SnSi3C2Ge2 [Pmm2]; DFT (PBEsol); cell volume V (8 atoms) 130.1 Å³
BiPb2LiSe4 [No. 10]; r²SCAN+rVV10; unit cell volume (8 atoms) 211.5 Å³
Cu2LuLaO2Se2 [No. 99]; PBEsol+U; cell volume V 133.3 Å³; number of formula units Z 1; volume per atom 16.66 Å³
C2SiN4 [No. 122]; PET-MAD-S 1.6 (machine-learned potential); volume of the unit cell 194.0 Å³; number of atoms in the cell 28
PdNa2O3 [No. 12]; DFT (PBE); unit cell volume 276.5 Å³; number of formula units Z 4; volume per atom 11.52 Å³
Mn3Sb2Te [Cmcm]; r2SCAN meta-GGA; unit cell volume (24 atoms) 546.7 Å³; volume per atom 22.78 Å³
Ge3Si [P-4m2]; DFT (PBE); unit cell volume 91.93 Å³; number of formula units Z 1
FeMn [No. 166]; PET-OMat-S (machine-learned potential); unit-cell volume (hexagonal axes) 66.37 Å³; number of atoms in the cell 6; volume per atom 11.06 Å³
ZrHf4STe9 [No. 8]; rVV10; unit cell volume 922.3 Å³; number of formula units Z 2
RhTi [No. 187]; PET-OMAD-S (machine-learned potential); cell volume V 29.15 Å³; number of formula units Z 1; volume per atom 14.58 Å³
Y3ScC2Se2 [P3m1]; optB88-vdW; conventional cell volume 154.2 Å³; number of formula units Z 1; volume per atom 19.28 Å³
PbSnS2 [R-3m]; PET-OMat-S (machine-learned potential); cell volume (hexagonal axes) 624.1 Å³; number of formula units Z 6